[r2SCAN] Au3Cu2Ag intermetallic (C2/m): transverse speed of sound in a polycrystal = 1.378 km/s, elastic Debye temperature = 186.3 K
[PET-OMat-S (machine-learned potential)] Ti3Nb2AlRu6 intermetallic (C2/m): transverse speed of sound in a polycrystal = 3.329 km/s, elastic Debye temperature = 448.9 K
[PET-MAD-S 1.6 (machine-learned potential)] ordered In0.5Al0.25Ga0.25S (Cm): transverse speed of sound in a polycrystal = 2.268 km/s, elastic Debye temperature = 259.1 K
[PET-OMat-S (machine-learned potential)] Cs2Ac2SeS3 (Pm): transverse speed of sound in a polycrystal = 1.865 km/s, elastic Debye temperature = 186.2 K